Computed values

Compound & Space group & Case & Functional & Density of states within about 0.4 eV of the Fermi energy [states/eV per atom] \\
\hline
trigonal Re$_{2}$W$_{2}$S$_{5}$Te$_{3}$ & P3m1 & +1% biaxial strain in the (0001) plane & HSE06+D3(BJ) & 0.290 \\
tetragonal PtIr$_{3}$Zr$_{2}$Si$_{4}$ & P-4m2 & - & SCAN+rVV10 & 0.344 \\